Calculations on cubic Be3Mn3S2O12 (Ia-3d, no. 230) with r2SCAN+U yield a net moment per formula unit of 0.00 μB.
With r2SCAN, we obtain for trigonal Al3B2 (P-3m1, no. 164) a net moment per formula unit of 0.00 μB.